Q: What does DFT (r2SCAN) give for the 193Ir Mössbauer spectrum of AlCrIrO6 in P42nm?
A: The isomer shift (IS) at the Ir site relative to Ir metal is 0.14 mm/s.

Task: estimate the DFT (r2SCAN) result for the 193Ir Mössbauer spectrum of Zr3CoIr2Ga2Al in Amm2.
Answer: isomer shift (IS) at the Ir site relative to Ir metal 1.55 mm/s

Task: estimate the DFT (r2SCAN) result for the 193Ir Mössbauer spectrum of HfCoIr in Imma.
Answer: isomer shift (IS) at the Ir site relative to Ir metal 1.32 mm/s

Q: What does DFT (r2SCAN) give for the Mössbauer hyperfine parameters of 193Ir in CaGeIrO5 in C2/c?
A: The isomer shift (IS) at the Ir site relative to Ir metal is -1.31 mm/s.

Q: What does DFT (r2SCAN) give for the Mössbauer hyperfine parameters of 193Ir in LaIrPd2Al4 in R-3m?
A: The isomer shift (IS) at the Ir site relative to Ir metal is 0.16 mm/s.

Q: What does DFT (r2SCAN) give for the Mössbauer hyperfine parameters of 193Ir in TaNb6Ir in Cmmm?
A: The isomer shift (IS) at the Ir site relative to Ir metal is 1.46 mm/s.